{"formula": "Ni2HfTe3", "sg": "P21/m", "xc": "r²SCAN+rVV10", "monolayer thickness between outermost atomic centers [Å]": 3.81, "d_interlayer (bulk) [Å]": 6.76, "shortest interlayer contact [Å]": 3.90}
{"formula": "Y4Ga2S", "sg": "C2/m", "xc": "r²SCAN", "principal EFG component Vzz at the Ga site [×10²¹ V/m²]": 2.86, "electric field gradient asymmetry η at the gallium nucleus": 0.90, "absolute value of eQV_zz/h at the gallium nucleus [MHz]": 11.8, "position of the highest-frequency peak in the gallium NQR spectrum [MHz]": 6.67, "principal EFG component Vzz at the S site [×10²¹ V/m²]": -1.26, "electric field gradient asymmetry η at the sulfur nucleus": 0.92}
{"formula": "NiCu3", "sg": "Pm-3m", "xc": "r²SCAN", "B0 [GPa]": 179}
{"formula": "V7Ge", "sg": "Pm-3", "xc": "WC", "density of states N(E) averaged over approximately EF ± 0.2 eV [states/eV per atom]": 0.957}
{"formula": "EuNi5P3", "sg": "Cmcm", "xc": "r²SCAN", "average partial charge on europium by Bader partitioning [e]": 1.40, "average partial charge on nickel by Bader partitioning [e]": 0.08, "average partial charge on phosphorus by Bader partitioning [e]": -0.61}
{"formula": "Ba2H2Se", "sg": "P-3m1", "case": "at 300 K", "xc": "r²SCAN+rVV10", "median free path of the heat carriers [nm]": 49, "κ-weighted median phonon speed [km s⁻¹]": 1.8, "thermal-conductivity-weighted median phonon lifetime [ps]": 27}
{"formula": "MnIrCoSn", "sg": "F-43m", "case": "-1% uniaxial strain along [110]", "xc": "r²SCAN", "total magnetic moment per atom [μB per atom]": 1.27}
{"formula": "Ni14AlP", "sg": "P4/mmm", "xc": "r²SCAN + SOC", "magnetic polarization J (spin only) [T]": 0.53}